First-principles data

Formula, Space group, Case, Functional, Remark, Result, lab value
PtTe, R-3m, "Al substituting for Pt, 1 in 14", LDA, -, electronic density of states near the Fermi level (within about 0.4 eV) 0.483 states/eV per atom, -
La3RhAg2In3, P31m, "neutral lanthanum vacancy, 27-atom simulation cell", optB88-vdW, -, electronic density of states near the Fermi level (within about 0.4 eV) 0.840 states/eV per atom, -
Hf2TiVO8, Pmm2, -, r²SCAN, -, electronic density of states near the Fermi level (within about 0.4 eV) 0.132 states/eV per atom; spin polarization near EF 99.16 %; maximum spin magnetic moment on a single atom 1.033 Bohr magnetons, -
UV2, Fd-3m, "neutral uranium vacancy, 24-atom simulation cell", TPSS, "doubtful: the average over energy may be far from the value at the Fermi level itself, and can even change the other way", electronic density of states near the Fermi level (within about 0.4 eV) 1.940 states/eV per atom, -
Ge4S2SeTe, R3m, "R3m-type order, 10% pairs of dissimilar atoms", MS1, -, electronic density of states near the Fermi level (within about 0.4 eV) 0.061 states/eV per atom, -
VZr2Se6, P-31m, -, HSE12s, "doubtful: the run may have ended in a false, metastable or unconverged electronic or spin state", electronic density of states near the Fermi level (within about 0.4 eV) 0.298 states/eV per atom; spin polarization near EF 29.03 %; maximum spin magnetic moment on a single atom 1.886 Bohr magnetons, -
Ni3GeS4, Pmm2, -, r²SCAN, -, electronic density of states near the Fermi level (within about 0.4 eV) 0.742 states/eV per atom; relative energy E_rel (reference: I-42m ordering) 33.13 meV atom⁻¹, -
Sc3SiTe2, C2/m, "iodine substitutional on tellurium (site 2 of 3), 1 of 12 replaced", TASK, -, electronic density of states near the Fermi level (within about 0.4 eV) 0.409 states/eV per atom, -
BaSrAu3Al4As, Pmm2, "m/n superlattice, m = 1, n = 1", optB88-vdW, -, electronic density of states near the Fermi level (within about 0.4 eV) 0.466 states/eV per atom, -
ScPt7, Fm-3m, "neutral Pt vacancy (next to 12 Pt), 32-atom cell", HSE06, -, electronic density of states near the Fermi level (within about 0.4 eV) 0.756 states/eV per atom, -
Pt5CdP, P4/mmm, "neutral phosphorus-on-platinum antisite defect (11-fold site), 28-atom simulation cell", r2SCAN+SOC, -, electronic density of states near the Fermi level (within about 0.4 eV) 0.323 states/eV per atom, -
Nb3Ru5Co4, Pmmm, -, r2SCAN+rVV10, -, electronic density of states near the Fermi level (within about 0.4 eV) 0.971 states/eV per atom, -
Ba8Sb3P, Amm2, -, r²SCAN, doubtful, electronic density of states near the Fermi level (within about 0.4 eV) 0.497 states/eV per atom, -
SrCa3Zn2, P4mm, "gold substitutional on zinc (next to 4 Ca and 4 Sr), 1 of 8 replaced", r²SCAN, -, electronic density of states near the Fermi level (within about 0.4 eV) 0.784 states/eV per atom, -
H-phase Ti2AlC, -, "iridium substitutional on aluminum, 1 of 8 replaced", r²SCAN, -, electronic density of states near the Fermi level (within about 0.4 eV) 0.496 states/eV per atom, -
CaAuZn, Pnma, -, HSE12s+SOC, -, electronic density of states near the Fermi level (within about 0.4 eV) 0.436 states/eV per atom, -
Zr8C4O, P-4m2, "neutral carbon vacancy (site 3 of 3), 26-atom simulation cell", optPBE-vdW, -, electronic density of states near the Fermi level (within about 0.4 eV) 0.637 states/eV per atom, -
YbCr4Al8, I4/mmm, -, PBEsol, doubtful, electronic density of states near the Fermi level (within about 0.4 eV) 1.483 states/eV per atom, -
LaCu2ZnHg, F222, -, PBEsol, -, electronic density of states near the Fermi level (within about 0.4 eV) 0.586 states/eV per atom; maximum zone-centre vibrational frequency of the computational cell 224.2 1/cm; mixing energy relative to LaCu2Zn2 and LaCu2Hg2 in the I4/mmm structure 4.968 meV atom⁻¹, -
Sc2Zn3Si, Fmmm, "neutral silicon vacancy, 36-atom simulation cell", r2SCAN+D3(BJ)-ATM, -, electronic density of states near the Fermi level (within about 0.4 eV) 0.534 states/eV per atom, -
Co2MnGa, P4/mmm, P4/mmm order with 33% unlike pairs, r²SCAN, -, electronic density of states near the Fermi level (within about 0.4 eV) 0.862 states/eV per atom; spin polarization near EF -2.27 %; maximum spin magnetic moment on a single atom 3.297 Bohr magnetons; relative energy E_rel (reference: Fm-3m ordering) 53.74 meV atom⁻¹, "Co2MnGa (L21, Fm-3m): ordered moment 3 μB (for Mn)"
NbWMo2, P4/mmm, "neutral interstitial hydrogen, 32-atom simulation cell", r2SCAN+SOC, -, electronic density of states near the Fermi level (within about 0.4 eV) 0.449 states/eV per atom, -
Ga2Al2N3P, R3m, -, BEEF-vdW, -, electronic density of states near the Fermi level (within about 0.4 eV) 0.083 states/eV per atom, -
A15 Nb3Ge, Pm-3n, "Mg substituting for Nb, 8.33% Mg", HSE06, -, electronic density of states near the Fermi level (within about 0.4 eV) 0.608 states/eV per atom, -